Task: estimate the r2SCAN+rVV10 result for Ba2MgGa2As4 in C2/m.
Answer: electron mass (along b) 0.16 m_e, electron mass (at 28° from the normal to the ab plane) 0.39 m_e and electron mass (at 7° from [10−1]) 2.9 m_e

Q: What does r2SCAN give for SrLaGa3O7 in Cmm2?
A: The electronic permittivity by r2SCAN is 3.42.

Q: What does r2SCAN+rVV10 give for Fr4ZnAs2 in R-3m?
A: The field gradient Vzz (Zn) is -15.7 ×10²¹ V/m², the field gradient's asymmetry (Zn) is 0.00, the quadrupole coupling size (Zn) is 46.3 MHz, the highest NQR line (Zn) is 13.9 MHz, the field gradient Vzz (As) is 5.29 ×10²¹ V/m² and the field gradient's asymmetry (As) is 0.00.

Q: What does LDA (VWN) give for ScGe2 in Cmcm (+3.6% uniaxial strain along [001])?
A: The density of states within about 0.2 eV of the Fermi level is 0.403 states/eV per atom.

Q: What does r2SCAN give for Ba4SmRu3O12 in Cm?
A: The hole mass (along b) is 4.5 m_e.

Task: estimate the r2SCAN+rVV10 result for BiInSnBr6 in P-31c.
Answer: quadrupole coupling size (In) 7.76 MHz, highest NQR line (In) 1.29 MHz, field gradient Vzz (Sn) 0.78 ×10²¹ V/m², field gradient's asymmetry (Sn) 0.00, field gradient Vzz (Br) -19.7 ×10²¹ V/m² and field gradient's asymmetry (Br) 0.74

Q: What does r2SCAN+U give for PaNpO4 in R-3m?
A: The magnetic moment is 0.00 μB per atom.

Q: What does r2SCAN give for TiPtGe in P63mc?
A: The volume is 16.3 Å³ per atom.

Q: What does r2SCAN+U give for Ba2V3F10 in C2/m?
A: The Neel temperature is 12 K, the mean field temperature is 181 K, the Curie Weiss temperature is -127 K, the magnon bandwidth is 27 meV and the fastest magnon speed is 13 km/s.

Task: estimate the r2SCAN shifted to the HSE06 gap result for Tl3NpF7 in Cm.
Answer: refractive index at long wavelengths 1.69, electronic permittivity 2.87, refractive index at 589 nm 1.72, birefringence at long wavelengths 0.042, birefringence at 589 nm 0.046 and Abbe number 43

Q: What does HSE06 give for interstitial K in monoclinic ZrO2 in P21/c (remark: further charges may be stable)?
A: The transition level above valence band (+1/0) is 4.80 eV and the transition level below conduction band (+1/0) is 0.46 eV.

Q: What does r2SCAN+rVV10 give for Ag16AuSn7Se16S8 in Pm?
A: The calculated band gap is 0.00 eV.

Task: estimate the r2SCAN result for YbYAl6(BO3)8 in R32.
Answer: sizes of spin moments (with spin-orbit coupling, Yb) 0.86 μB and net spin moment (with spin-orbit coupling) 0.91 μB per formula unit

Task: estimate the r2SCAN+rVV10 result for monolayer α-In2Se3 (octahedral In down) on Tl(0001).
Answer: unrelaxed work of separation 0.624 J/m², spacing 2.89 Å and work function of the contact 3.63 eV

Task: estimate the r2SCAN result for Y5RuAu4 in P4/mmm.
Answer: width of hyperbolic range 0.00 eV and mean interband ε2 from 800 to 2500 nm 29

Task: estimate the r2SCAN+rVV10 result for FeVTe2 in P3m1.
Answer: formation energy -0.20 eV per atom

Task: estimate the HSE06+SOC result for n-type carriers in K3YV2O8 in P-3m1.
Answer: Seebeck coefficient at 900 K (doping 1e+18 per cm³) -762 μV/K, Seebeck coefficient at 900 K (doping 1e+19 per cm³) -564 μV/K, Seebeck coefficient at 900 K (doping 1e+20 per cm³) -366 μV/K and Seebeck coefficient at 900 K (doping 1e+21 per cm³) -178 μV/K

Task: estimate the r2SCAN+SOC result for CrCoRuSi in F-43m.
Answer: spin magnetisation 0.73 T

Task: estimate the r2SCAN+rVV10 result for FeNi3 (100) grown on Au (111), fit 2.
Answer: work of separation 3.43 J/m², shortest distance across 2.59 Å and contact potential -0.441 eV

Task: estimate the HSE06 result for Rb2HgSnTe4 in I-42m.
Answer: calculated band gap 1.33 eV

Q: What does r2SCAN+D3(BJ) give for W2Mo2S7Se in P3m1?
A: The formation energy is -0.99 eV per atom.

Task: estimate the MACE-MPA-0 (machine-learned potential) result for MoAu2 in P6/mmm.
Answer: shear modulus (Hill average) 50.58 GPa, Young's modulus (Hill average) 138.6 GPa, elastic constant C11 228.0 GPa, elastic constant C12 145.4 GPa, elastic constant C13 116.1 GPa and elastic constant C33 429.2 GPa

Task: estimate the r2SCAN+rVV10 result for amorphous TiBaOx (Ti:Ba = 59:41) (remark: a learned potential made the glass).
Answer: electronic dielectric constant 3.96 and static dielectric constant 17.2

Task: estimate the r2SCAN result for Li4TmY3Se8 in R-3m.
Answer: electron effective mass 0.52 electron masses

Q: What does r2SCAN give for TaO in Pm-3m?
A: The states at Fermi level with spin-orbit coupling is 0.27 per eV per atom and the cohesive energy with spin-orbit coupling is 7.33 eV/atom.

Q: What does r2SCAN+rVV10 with HSE06 band edges give for a RuO2 (100) contact to BaBiO3 (111) (remark: this method failed a lab check: a barrier's change between two metals on one substrate)?
A: The electron barrier is 0.210 eV and the hole barrier is 0.378 eV.

Q: What does LDA give for Ga5Al3Se7S in P3m1 (at 2 GPa)?
A: The hole mass (harmonic mean over directions) is 0.310 m_e.

Q: What does r2SCAN shifted to the HSE06 gap give for K3EuF7 in Cm?
A: The refractive index at 589 nm (at 21° from a) is 1.13, the refractive index at 589 nm (at 57° from c) is 1.53 and the refractive index at 589 nm (along b) is 1.83.

Task: estimate the r2SCAN result for Hf2ZrNi9 in P4/mmm.
Answer: wavelength (dip in reflectance) 480 nm and reflectance (dip in reflectance) 58 %

Q: What does HSE06 give for substitutional Pb on the In site (PbIn) in amorphous InGaZnO (atomic ratio In:Ga:Zn:O = 14.3:14.3:14.3:57.1) (site-averaged) (remark: this method missed its lab check; a learned potential made the glass; only 3 of 6 sites gave a value; often inside a band)?
A: The vertical level above valence band (charge +1 to 0) is 2.91 eV and the vertical level below conduction band (charge +1 to 0) is -0.22 eV.

Task: estimate the HSE06 result for the (001) facet of Dy2Co(SO4)2(TeO3)2 in P-1 (top layer Dy, then O, from the bulk band edges) (remark: 4f levels left out).
Answer: surface ionization energy 7.54 eV

Q: What does r2SCAN+rVV10 with HSE06 band edges give for substitutional Li on the B site (LiB) in hexagonal boron nitride?
A: The unpaired electrons (charge 0) is 2, the unpaired electrons (charge -1) is 1 and the unpaired electrons (charge -2) is 0.00.